## Mg2Zn2TeS3 [Cm, monoclinic]
r²SCAN results
conventional cell volume (16 atoms): 372.0 Å³

## TaRhNi4 [F-43m, cubic]
HSE06 results
conventional cell volume: 284.4 Å³
number of formula units Z: 4